First-principles data

Task: estimate the PBEsol result for TaNbMoC$_{2}$ (No. 160).
Answer: mass per unit volume 10.76 g/cm3, average nearest-neighbor distance 2.145 Å, a-axis lattice constant 3.095 Å, c lattice constant 21.98 Å and ⟨d⟩ from the Ta site to its 3 NNs 2.156 Å

Task: estimate the r2SCAN result for Ge2 Mn2 Y1 (#139).
Answer: mass per unit volume 6.32 g/cm3 and cohesive energy (E$_{coh}$) 4.25 eV/atom
Experimentally, it has a density of 6.63 g/cm³ (ThCr2Si2 type, powder, 293 K, from lattice constants, neutron diffraction).

Task: estimate the r2SCAN result for Ti$_{6}$C (No. 164).
Answer: enthalpy of formation -0.3 eV/atom

Task: estimate the r2SCAN result for RbCaRh$_{4}$SiP$_{3}$ (No. 139).
Answer: mass per unit volume 5.87 g/cm3, energy above the lowest-energy combination of other phases 45 meV/atom, cohesive energy (E$_{coh}$) 4.87 eV/atom and electronic density of states at the Fermi level N(E$_{F}$) 0.45 per eV per atom